DFT results

- TiLiCl3 (C222, #21): r²SCAN+U+rVV10 volume of the unit cell (Z = 8) 825.6 Å³
- TaScC (R-3m, #166): DFT-r2SCAN unit-cell volume (hexagonal axes) 1099 Å³, number of formula units Z 24
- rock-salt ZnTe (Fm-3m): DFT-HSE06 volume of the unit cell 188.7 Å³, number of formula units Z 4
- AuIn (P4/nmm): r²SCAN+SOC unit cell volume (Z = 2) 86.06 Å³
- MnCu2SiSe4 (Fmm2, #42): SevenNet-0 (machine-learned potential) volume of the conventional unit cell (Z = 4) 706.7 Å³
- Cu2SrGe2O7 (Pnma, #62): r²SCAN+U unit cell volume 627.4 Å³, number of atoms in the cell 48
- L12 PdCu3 (Pm-3m): optB86b-vdW cell volume 50.19 Å³, number of formula units Z 1
- AlScSi (P-62m, #189): DFT-r2SCAN unit cell volume (Z = 3) 153.5 Å³
- Al2Fe3Ba3 (P63/mmc, #194): DFT-PBE unit cell volume (16 atoms) 425.8 Å³
- h-BN: r²SCAN+rVV10 unit cell volume 35.32 Å³, number of formula units Z 2
- Al2TiHf3C2 (P3m1, #156): DFT-PBEsol unit cell volume 125.1 Å³, number of formula units Z 1
- GeSi7 (R3, #146): DFT (LDA) unit cell volume (hexagonal axes) 430.1 Å³, number of formula units Z 3